We ran r²SCAN on LaAs5 (P21/m) and found that its E_hull is 27 meV/atom, its cohesion energy is 3.64 eV/atom and its crystal density is 5.83 g/cm3.
When Na3PuO4(O2) (P21/c) is calculated with r²SCAN, the calculated direct band gap is 1.44 eV and the calculated energy gap including spin-orbit interaction is 1.15 eV.
We ran r²SCAN on YIn7 (Fm-3m) and found that its average volume per atom is 25.7 Å³/atom.
We ran r2SCAN+rVV10 on the (010) surface of ZnInF3 (Cmcm) (ending in In over 2 F) and found that its calculated E_gap at the surface is 0.43 eV.
When the PrSn2(110) surface (Cmmm) (Sn termination above Sn and Pr) is calculated with r²SCAN, the E_vac − E_F is 4.22 eV.
We ran r2SCAN+rVV10 on LaBi2Cu2O4Te2 (I4/mmm) and found that its number of electrons in occupied 6p states per Bi atom is 1.5, its occupied Bi 6p band center relative to the Fermi level is -4.83 eV, its number of electrons in occupied 3d states per Cu atom is 9.8, its occupied Cu 3d band center relative to the Fermi level is -2.68 eV, its number of electrons in occupied 2p states per O atom is 4.9 and its occupied O 2p band center relative to the Fermi level is -3.68 eV.
We ran r²SCAN on Ca2Pd4P3 (I-4m2) and found that its ρλ along the worst axis is 50.3 ×10⁻¹⁶ Ω m².
We ran r2SCAN+rVV10 on Pa(PO4)F2 (Pmmn) and found that its E_hull is 0.0 meV/atom, its cohesion energy is 6.21 eV/atom, its crystal density is 4.38 g/cm3 and its formation energy with SOC is -3.281 eV/atom.
We ran r²SCAN on V4CP2N (P-3m1) and found that its mean atoms-in-molecules (AIM) basin volume for V is 8.3 Å^3, its mean atoms-in-molecules (AIM) basin volume for C is 10.9 Å^3, its mean atoms-in-molecules (AIM) basin volume for P is 16.8 Å^3 and its mean atoms-in-molecules (AIM) basin volume for N is 10.1 Å^3.
When InTa2AsSe2 (P-6m2) is calculated with r2SCAN+rVV10, the crystal density is 9.22 g/cm3, the energy above the convex hull of competing phases is -7 meV/atom, the cohesion energy is 5.36 eV/atom and the D(E_F) is 0.26 per eV per atom.
When B4 MgSe is calculated with r²SCAN, the average volume per atom is 26.3 Å³/atom.
We ran r²SCAN on Sr2CaGa4 (Immm) and found that its λ at the reflectance dip is 460 nm and its reflectivity at the dip wavelength is 41 %.
We ran r²SCAN on Y5Ni (C2/m) and found that its mean atoms-in-molecules (AIM) basin volume for Y is 28.1 Å^3 and its mean atoms-in-molecules (AIM) basin volume for Ni is 32.1 Å^3.
We ran HSE06 + spin-orbit coupling on CaSc2Te4 (P2/m) and found that its intrinsic Seebeck coefficient at 300 K is 198 uV/K, its intrinsic Seebeck coefficient at 600 K is 67 uV/K and its intrinsic Seebeck coefficient at 900 K is 22 uV/K.
When Al(001) on ReB2(11−20) (rhenium diboride structure) is calculated with r2SCAN+rVV10, the work of separation W_sep is 3.92 J/m², the work of adhesion (capped at twice the metal surface energy) is 2.39 J/m², the angle of contact is 0 degrees and the metal–substrate distance is 1.69 Å.
We ran r²SCAN on the Cs2KRh(CN)6(010) surface (P21/c) (N termination above CN and C, from the bulk band edges) and found that its surface ionization potential (IP) is 7.97 eV.
When AgNbO3 (R3c) is calculated with r²SCAN, the crystal density is 6.73 g/cm3, the energy above the convex hull of competing phases is 16 meV/atom and the cohesion energy is 5.63 eV/atom. Experiment gives AgNbO3 (phase not stated) a density of 6.8 g/cm³ (theoretical (X-ray) density).
When CdSc2O (R-3m) is calculated with r²SCAN, the crystal density is 5.458 g/cm3, the average nearest-neighbour interatomic distance is 2.441 Å, the cell length a is 3.237 Å, the unit-cell parameter c is 21.96 Å and the average distance d_avg from Cd to the 12 nearest atoms is 3.158 Å.
When Rb2Sn4TeCl8 (P-1) is calculated with HSEsol, the average volume per atom is 34.5 Å³/atom.
When Sr2Pb4Te3Se3 (C2/m) is calculated with HISS, the average volume per atom is 32.7 Å³/atom.
When CaLaPd2Zn2 (P-3m1) is calculated with r²SCAN, the DOS at the Fermi level is 0.74 per eV per atom.
When olivine-type Mn2SiSe4 is calculated with r²SCAN, the B/G is 2.03, the compressional wave velocity is 4.29 km/s, the S-wave velocity V_S is 2.34 km/s, the mean sound velocity v_m is 2.61 km/s, the Debye temperature is 273 K and the amorphous limit of the lattice thermal conductivity is 0.62 W/m·K.
We ran r2SCAN+D3(BJ)-ATM on Ba2ZrTiO6 (Fm-3m) and found that its highest Γ-point phonon frequency of the simulation cell is 787.4 cm-1.
We ran r²SCAN on Sc3Mn2RhGe3 (Amm2) and found that its bulk modulus is 107 GPa.